crystal	space group	case	method	remark	result
Fe2Co3Cu3	P-4m2	+1% uniaxial strain along [110]	DFT (PBEsol)	-	density of states within about 0.2 eV of the Fermi level 0.697 states/eV per atom; spin polarisation near the Fermi level -51.68 %; largest spin moment on one atom 2.651 μB; energy relative to the unstrained cell 0.685 meV/atom; uniaxial stress, positive in tension 2.039 GPa
Hg0.257Mg0.743Te	#216	random substitutional alloy	r²SCAN+rVV10	-	volume 33.7 Å³/atom
α-Al2O3	#167	O-site S, optimal growth conditions for forming the defect	r²SCAN with HSE06 band edges	further charges may be stable	formation energy with Fermi level at valence band top (charge +4) -2.40 eV; formation energy with Fermi level at valence band top (charge +3) -0.97 eV; formation energy with Fermi level at valence band top (charge +2) -0.07 eV; formation energy with Fermi level at valence band top (charge +1) 1.59 eV; formation energy with Fermi level at valence band top (charge 0) 3.58 eV
tetragonal Na2CdSnS4	#82	CB electrons	HSE06+SOC	-	highest power factor over relaxation time (300 K) 2.3 ×10¹⁰ W/(m K² s); highest power factor over relaxation time (600 K) 6.0 ×10¹⁰ W/(m K² s); highest power factor over relaxation time (900 K) 10 ×10¹⁰ W/(m K² s)